First-principles data

r2SCAN predicts that La₂Ni₇Al₁₂ [P-6, hexagonal] has a mean Bader charge on lanthanum atoms of 1.39 e, a mean Bader charge on nickel atoms of -2.63 e and a mean Bader charge on aluminum atoms of 1.30 e. r2SCAN gives TiRuPtCu [Pmmm] a mean Bader charge on titanium atoms of 1.54 e, a mean Bader charge on ruthenium atoms of -0.48 e, a mean Bader charge on platinum atoms of -1.09 e and a mean Bader charge on copper atoms of 0.03 e. r2SCAN+rVV10 predicts that C₇H₇Cl₂NO₂S [P-1, triclinic] has a mean Bader charge on carbon atoms of 0.07 e, a mean Bader charge on hydrogen atoms of 0.16 e, a mean Bader charge on oxygen atoms of -1.39 e, a mean Bader charge on nitrogen atoms of -1.49 e, a mean Bader charge on sulfur atoms of 3.18 e and a mean Bader charge on chlorine atoms of -0.23 e. r2SCAN predicts that ScPtP [P-6m2, hexagonal] has a mean Bader charge on scandium atoms of 1.72 e, a mean Bader charge on platinum atoms of -1.14 e and a mean Bader charge on phosphorus atoms of -0.58 e. r2SCAN gives Ba₂CaPd₃O₆ [Fmmm, orthorhombic] a mean Bader charge on barium atoms of 1.61 e, a mean Bader charge on calcium atoms of 1.51 e, a mean Bader charge on palladium atoms of 0.68 e and a mean Bader charge on oxygen atoms of -1.13 e. r2SCAN+rVV10 gives Pd₂TiTe₃ [P2₁/m, monoclinic] a mean Bader charge on palladium atoms of -0.35 e, a mean Bader charge on titanium atoms of 1.48 e and a mean Bader charge on tellurium atoms of -0.26 e. r2SCAN predicts that L12 Ni3Ge [Pm-3m] has a mean Bader charge on nickel atoms of -0.08 e and a mean Bader charge on germanium atoms of 0.23 e. r2SCAN+rVV10 predicts that GeTaF₇ [P2₁/m, monoclinic] has a mean Bader charge on germanium atoms of 1.62 e, a mean Bader charge on tantalum atoms of 3.27 e and a mean Bader charge on fluorine atoms of -0.70 e. r2SCAN predicts that Ca₅Au₂Cd [I4/mcm, tetragonal] has a mean Bader charge on calcium atoms of 1.28 e, a mean Bader charge on gold atoms of -1.95 e and a mean Bader charge on cadmium atoms of -2.50 e. r2SCAN+rVV10 gives Y₈GeP₃Te₄ [R-3m, rhombohedral] a mean Bader charge on yttrium atoms of 1.75 e, a mean Bader charge on germanium atoms of -2.16 e, a mean Bader charge on phosphorus atoms of -2.05 e and a mean Bader charge on tellurium atoms of -1.41 e. r2SCAN predicts that Ta₃₂N₃ [P2/m, monoclinic] has a mean Bader charge on tantalum atoms of 0.17 e and a mean Bader charge on nitrogen atoms of -1.86 e. r2SCAN gives ZrSn3F10 [Cmcm] a mean Bader charge on zirconium atoms of 2.88 e, a mean Bader charge on tin atoms of 1.66 e and a mean Bader charge on fluorine atoms of -0.79 e.